Calculated properties

| compound | symmetry | system | functional | remark | calculated E_g [eV] | experiment |
|---|---|---|---|---|---|---|
| Zr₅Bi₃S | #193 | - | r2SCAN+rVV10 | - | 0.00 | - |
| PbHgZnTe₃ | #107 | under 3 GPa | HSE06 hybrid DFT | - | 0.00 | - |
| Cs2KSmCl6 | Fm-3m | - | HSE06 hybrid DFT | 4f levels left out | 6.54 | - |
| Sr₄SiP₄ | #137 | - | HSE06 hybrid DFT | - | 1.23 | - |
| RbKCu₂F₆ | #97 | under 4 GPa | HSE06 hybrid DFT | doubtful | 2.69 | - |
| BaMgZnBi2 | Cmc21 | - | DFT (PBEsol) | - | 0.00 | - |
| Sr2FeMoO6 | C2/m | - | r2SCAN+U | - | 0.00 | Sr2FeMoO6 (double perovskite, P4/mmm): band gap = 0 eV (metallic, no gap) |
| Hf₂OsAl₃ | #194 | - | HSE06 hybrid DFT | - | 0.00 | - |
| CdInVCl6 | C2 | - | r2SCAN+U+rVV10 | - | 0.58 | - |
| Ti3MoCo2Si3 | Amm2 | +2% biaxial strain in the (001) plane | HSE06 hybrid DFT | - | 0.00 | - |
| Cu2ZnSi2 | C2/m | +1% biaxial strain in the (001) plane | HSEsol | - | 0.00 | - |
| SrCa₂CuF₈ | #2 | - | HSE06 hybrid DFT | - | 5.41 | - |
| Li₂CdI₄ | #62 | - | HSE06 hybrid DFT | - | 3.82 | - |
| RbHS3 | P21 | - | HSE06 hybrid DFT | - | 2.98 | - |
| AlSb0.255As0.745 | F-43m | random alloy | HSE06 hybrid DFT | - | 1.88 | - |
| CaZrPt2 | P4/mmm | - | r2SCAN meta-GGA | - | 0.00 | - |
| CuAlTiSe₄ | #82 | - | r2SCAN meta-GGA | - | 1.10 | - |
| Hg₇CdInGa₁₅O₃₂ | #160 | - | HSE06 hybrid DFT | - | 2.22 | - |
| Nb₂MoO₈ | #1 | - | HSE06 hybrid DFT | - | 3.30 | - |
| Li₄FeWTe₂O₁₂ | #1 | - | HSE06 hybrid DFT | - | 0.99 | - |
| Cu₂InTe₃ | #44 | - | r2SCAN+rVV10 | - | 0.00 | - |
| Ca₂TiO₄ | #55 | - | r2SCAN meta-GGA | - | 3.11 | - |
| Cd3VCl8 | R-3m | - | HSE06 hybrid DFT | - | 3.15 | - |
| Rb₂ZrIBr₅ | #107 | - | HSE06 hybrid DFT | - | 3.21 | - |